DFT results

At the DFT-r2SCAN level, monoclinic Ba<sub>3</sub>Ca<sub>2</sub>Si<sub>2</sub>N<sub>6</sub> (No. 15) shows a barium 5p occupation number per atom of 5.9, an occupied Ba 5p band center relative to the valence band maximum of -12.28 eV, a silicon 3p occupation number per atom of 1.2, an occupied Si 3p band center relative to the valence band maximum of -3.60 eV, a nitrogen 2p occupation number per atom of 4.7 and an occupied N 2p band center relative to the valence band maximum of -1.89 eV.
At the DFT-r2SCAN level, monoclinic K<sub>3</sub>Lu(PO<sub>4</sub>)<sub>2</sub> (potassium lutetium double phosphate) (No. 11) (absolute temperature 300 K) shows a median group velocity of heat-carrying phonons of 2.5 km/s and a median lifetime of heat-carrying phonons of 3.7 ps.
According to DFT-HSE06, the (100) surface of AgCd2GaS4 (Pmn21) (ending in S over 2 Cd, from the bulk band edges) has an E<sub>vac</sub> − E<sub>CBM</sub> of 4.3 eV.
At the DFT-r2SCAN level, tetragonal BaPd<sub>2</sub>AuP (No. 129) shows a ħω_p of 2.58 eV, a root-mean-square Fermi velocity of 2.88 ×10⁵ m/s, a figure of merit ρ<sub>0λ</sub> of 26.9 ×10⁻¹⁶ Ω m², a minimum plasma energy ħω_p of 1.91 eV, a maximum plasma frequency of 3.55 eV and a product of resistivity and electron mean free path along the most favourable axis of 17.4 ×10⁻¹⁶ Ω m².
At the DFT-r2SCAN level, hexagonal La<sub>5</sub>Pb<sub>3</sub>I (No. 193) shows a G of 28.8 GPa, a tensile modulus of 72.4 GPa, a Poisson's ratio of 0.26, a D<sub>calc</sub> of 7.89 g/cm³, a K of 48.6 GPa and a universal anisotropy index (5G_V/G<sub>R</sub> + K<sub>V</sub>/K<sub>R</sub> − 6) of 0.13.
According to DFT-r2SCAN, tetragonal La<sub>2</sub>MgIr<sub>4</sub>Sn<sub>3</sub> (No. 115) has a G of 28.1 GPa, a tensile modulus of 78.7 GPa, a Poisson's ratio of 0.40, a D<sub>calc</sub> of 11 g/cm³ and a K of 128 GPa.
At the DFT-r2SCAN level, chalcopyrite ZnSiAs2 (I-42d) (at 1 GPa) shows a static dielectric constant ε<sub>0</sub> of 12.
At the HSE06 + SOC level, holes in Mg2GeO4 (Pnma) shows a peak τ-scaled power factor σS²/τ at 300 K of 15 ×10¹⁰ W/(m K² s) and a peak τ-scaled power factor σS²/τ at 600 K of 26 ×10¹⁰ W/(m K² s).
At the r²SCAN+rVV10 level, TbHg(110) on a GdGaO<sub>3</sub>(100) substrate shows a shortest film–substrate distance of 2.16 Å and an interface dipole Δ of 0.50 eV.
According to DFT-r2SCAN, orthorhombic Ba<sub>2</sub>FeInO<sub>5</sub> (No. 74) has a T<sub>MFA</sub> of 892 K, a Curie-Weiss temperature θ<sub>CW</sub> of -893 K, a width of the magnon spectrum of 98 meV, a largest spin-wave velocity of 44 km/s and a minimum spin-wave velocity of 3.7 km/s.
According to r²SCANh, monoclinic HfSnO<sub>4</sub> (No. 13) (remark: without LO-TO splitting) has a highest Γ-point phonon frequency of 775 cm-1.
At the DFT-r2SCAN level, orthorhombic NbNiRhIr (No. 47) shows an iridium 5d occupation number per atom of 7.9 and a barycentre of the filled part of the Ir 5d band referenced to the Fermi energy of -3.47 eV.